Calculated properties

compound & space group & case & functional & remark & result \\
\hline
vanadium osmium boride VOsB$_{4}$ & Pmma & - & r2SCAN & - & crystal density 9.01 g/cm3; E$_{compound}$ − E$_{competing}$ phases 81 meV per atom; cohesive energy (E$_{coh}$) 6.68 eV per atom; N(E$_{F}$) 0.28 per eV per atom \\
Mn3Pb & Fm-3m & - & HSE06 & not the ground state & magnetic moment per atom 3.3 μ_B/atom \\
strontium cobalt iron oxide Sr$_{6}$Co$_{3}$FeO$_{12}$ & C2 & - & HSE06 & In HSE06's run a moment on Co fell from 1.80 to 0.01 μB. In many like cases that we examined, a state that kept its moment lay lower in HSE06, so this gap may be a higher state's, and far off & theoretical E$_{g}$^dir 2.74 eV \\
CdPo (110) surface & F$\bar{4}$3m & - & r²SCAN+rVV10 & - & surface ionization potential (IP) 5.0 eV \\
Cr-Hf-Pd compound CrHf$_{2}$Pd & Fm$\bar{3}$m & - & r2SCAN & - & bulk modulus B$_{0}$ 165 GPa \\
MnGaPaO5 & C2/c & - & r²SCAN+U & - & ΔE$_{f}$ -2.7 eV per atom \\
Nb$_{2}$O$_{2}$F$_{3}$ & C2/c & - & r2SCAN & - & shear modulus of elasticity 54.7 GPa; Young's modulus (Y) 140 GPa; Poisson ratio (ν) 0.28; crystal density 5.05 g/cm3; bulk modulus B 102 GPa; universal anisotropy index A^U 3.0 \\
zirconium tin oxide ZrSnO$_{3}$ & R$\bar{3}$ & temp. 600 K & r²SCAN+rVV10 & - & third- to second-order force ratio F$_{3}$/F$_{2}$ in percent at classical thermal displacements 23; four-phonon percentage of the total scattering rate of heat-carrying phonons 10; percentage of κ$_{lat}$ carried by phonon coherences 6 \\
scandium indium gallium nitride Sc$_{2}$InGa$_{2}$N$_{5}$ & C2/m & - & PBEsol & - & lattice parameter a 9.742 Å; lattice parameter b 4.483 Å; c-axis lattice parameter 6.936 Å; crystal density 6.364 g/cm3; mean nearest-neighbour distance 2.119 Å \\
LaMoN3 & P21/m & - & r2SCAN & - & number of 5d electrons per lanthanum atom in filled states 1.3; centroid of the occupied La 5d PDOS (E$_{VBM}$ = 0) -2.57 eV; number of 4f electrons per lanthanum atom in filled states 0.2; centroid of the occupied La 4f PDOS (E$_{VBM}$ = 0) -1.48 eV; number of 4d electrons per molybdenum atom in filled states 3.8; centroid of the occupied Mo 4d PDOS (E$_{VBM}$ = 0) -3.71 eV \\
barium platinum antimonide BaPt$_{2}$Sb$_{2}$ & P2$_{1}$/m & - & r2SCAN & - & V/N 24 Å³ per atom \\
potassium strontium titanium oxide KSrTi$_{2}$O$_{6}$ & P4/mmm & - & PBEsol & - & ΔE$_{f}$ -2.8 eV per atom \\
vertical MoSi$_{2}$N$_{4}$/Mo$_{0.75}$W$_{0.25}$S$_{2}$ heterostructure of monolayers & - & - & HSE06 with r²SCAN's spin-orbit shift & - & theoretical band gap of the bottom layer 2.06 eV; theoretical band gap of the top layer 2.40 eV \\
Li4RhH5 & I4/mmm & electrons & r²SCAN + spin-orbit coupling & The undoped crystal's own electrons and holes change the coefficient by 10 μV/K or more up to 10²¹ per cm³ at 300 K, up to 10²¹ at 600 K and up to 10²¹ at 900 K, and the second set's often at heavier doping and lower temperature too. Those values hang on the overlap, and on giving electrons and holes the same relaxation time. r2SCAN can close a real gap & thermopower at 600 K for a doping level of 1e+18 cm⁻³ -1 μV K⁻¹; thermopower at 600 K for a doping level of 1e+19 cm⁻³ -1 μV K⁻¹; thermopower at 600 K for a doping level of 1e+20 cm⁻³ -1 μV K⁻¹; thermopower at 600 K for a doping level of 1e+21 cm⁻³ -1 μV K⁻¹ \\
La-Pd-Cu-Ga compound LaPdCu$_{2}$Ga$_{2}$ & Cmmm & - & r2SCAN & - & number of 5d electrons per lanthanum atom in filled states 2.2; occupied La 5d band center relative to the Fermi level -2.45 eV; number of 4f electrons per lanthanum atom in filled states 0.2; occupied La 4f band center relative to the Fermi level -2.17 eV; number of 4d electrons per palladium atom in filled states 9.3; occupied Pd 4d band center relative to the Fermi level -3.34 eV \\
Ti-Ru-Rh compound Ti$_{2}$RuRh & P4/mmm & - & r2SCAN & metallic, and in good metals electrons carry most of the heat & B/G 2.96; longitudinal speed of sound 6.08 km/s; transverse speed of sound 2.93 km/s; mean sound velocity v$_{m}$ 3.30 km/s; T$_{D}$ 402 K; amorphous limit of the lattice thermal conductivity 1.1 W m⁻¹ K⁻¹ \\
palladium indium selenide Pd$_{2}$InSe$_{3}$ & P$\bar{3}$m1 & - & r2SCAN & - & v$_{F}$ (rms) 4.24 10⁵ m/s; ω$_{p}$,a 3.22 eV; ħω_p,b 3.22 eV; c-axis plasma frequency 2.59 eV \\
Rh-Nb-Ga compound Rh$_{2}$NbGa & I4/mmm & - & r2SCAN & - & ΔE$_{f}$ -0.7 eV per atom \\
sodium yttrium plutonium selenide Na$_{3}$Y$_{2}$PuSe$_{6}$ & C2/m & - & HSE06 & - & theoretical bandgap energy 2.5 eV \\
W-Pt-Zn compound WPt$_{6}$Zn & P4/mmm & - & r2SCAN & - & bulk modulus B 259 GPa \\
nickel aluminum sulfide NiAlS$_{2}$ & I$\bar{4}$2d & - & r2SCAN & - & density of states N(E) averaged over approximately E$_{F}$ ± 0.2 eV 0.462 states/eV per atom; near-E$_{F}$ spin polarization -99.97 %; maximum local spin moment 0.833 Bohr magnetons \\
Ba$_{2}$FeCmO$_{6}$ & Fm$\bar{3}$m & - & HSE06 & - & theoretical band gap in one spin channel 3.53 eV \\
gallium aluminum indium arsenide (GaAlIn2As4) & P2/m & - & LDA & doubtful: it includes the strain energy of another functional's geometry & ΔH$_{mix}$ relative to GaAl$_{3}$As$_{4}$ (P2/m) and GaIn$_{3}$As$_{4}$ (P2/m) 29.43 meV per atom \\
strontium indium phosphide SrIn$_{2}$P$_{2}$ & R$\bar{3}$m & hole carriers & HSE06 + spin-orbit coupling & - & thermopower at 600 K for a doping level of 1e+18 cm⁻³ 426 μV K⁻¹; thermopower at 600 K for a doping level of 1e+19 cm⁻³ 235 μV K⁻¹; thermopower at 600 K for a doping level of 1e+20 cm⁻³ 87 μV K⁻¹ \\